| Formula | Symmetry | Theory | Result |
|---|---|---|---|
| U2N2Se | P-3m1 | DFT-r2SCAN | number of electrons in occupied 6d states per U atom 1.8; centroid of the occupied U 6d PDOS (EF = 0) -4.11 eV; number of electrons in occupied 5f states per U atom 2.8; centroid of the occupied U 5f PDOS (EF = 0) -1.26 eV; number of electrons in occupied 2p states per N atom 3.7; centroid of the occupied N 2p PDOS (EF = 0) -3.82 eV |
| Sr2Ir3ZnGa4 | P-4m2 | DFT-r2SCAN | number of electrons in occupied 4p states per Ga atom 2.4; centroid of the occupied Ga 4p PDOS (EF = 0) -3.20 eV |
| Sc4Pt2Ag | R-3m | DFT-r2SCAN | number of electrons in occupied 3d states per Sc atom 1.8; centroid of the occupied Sc 3d PDOS (EF = 0) -2.19 eV; number of electrons in occupied 5d states per Pt atom 9.0; centroid of the occupied Pt 5d PDOS (EF = 0) -3.96 eV; number of electrons in occupied 4d states per Ag atom 9.7; centroid of the occupied Ag 4d PDOS (EF = 0) -5.64 eV |
| NiPt3Ge2 | Ibam | DFT-r2SCAN | number of electrons in occupied 3d states per Ni atom 8.9; centroid of the occupied Ni 3d PDOS (EF = 0) -2.18 eV; number of electrons in occupied 5d states per Pt atom 9.0; centroid of the occupied Pt 5d PDOS (EF = 0) -3.89 eV; number of electrons in occupied 4s states per Ge atom 1.4; centroid of the occupied Ge 4s PDOS (EF = 0) -10.20 eV |
| Pt12AuIn3 | P4/mmm | DFT-r2SCAN | number of electrons in occupied 5d states per Pt atom 9.0; centroid of the occupied Pt 5d PDOS (EF = 0) -3.12 eV; number of electrons in occupied 5d states per Au atom 9.6; centroid of the occupied Au 5d PDOS (EF = 0) -4.42 eV; number of electrons in occupied 5s states per In atom 1.1; centroid of the occupied In 5s PDOS (EF = 0) -6.70 eV |
| LaPtGe | P-6m2 | DFT-r2SCAN | number of electrons in occupied 4s states per Ge atom 1.4; centroid of the occupied Ge 4s PDOS (EF = 0) -8.64 eV; number of electrons in occupied 4p states per Ge atom 2.9; centroid of the occupied Ge 4p PDOS (EF = 0) -2.65 eV |
| Er5NiPb3 | P63/mcm | DFT-r2SCAN | number of electrons in occupied 6p states per Pb atom 3.1; centroid of the occupied Pb 6p PDOS (EF = 0) -2.29 eV |
| AgBi3O4Cl2 | Amm2 | DFT-r2SCAN | number of electrons in occupied 2p states per O atom 5.0; occupied O 2p band centre relative to the VBM -2.86 eV; number of electrons in occupied 3p states per Cl atom 5.6; occupied Cl 3p band centre relative to the VBM -2.23 eV |